Q: What does DFT-PBEsol give for monoclinic MgZn2HgSe2Te2 (Pm, no. 6)?
A: The cell volume (8 atoms) is 221.9 Å³ and the volume per atom is 27.74 Å³.

Q: What does DFT-r2SCAN give for NbAl (Cmmm)?
A: The unit cell volume (Z = 2) is 66.81 Å³ and the volume per atom is 16.70 Å³.